crystal	space group	functional	reflectance trough wavelength [nm]	reflectivity at the bottom of the spectral dip [%]
Rh<sub>2</sub>CaBaN<sub>2</sub>	P-4m2, tetragonal	DFT-r2SCAN	530	35
Ag<sub>2</sub>Ba<sub>3</sub>Ge<sub>2</sub>	C2/m, monoclinic	DFT-r2SCAN	720	41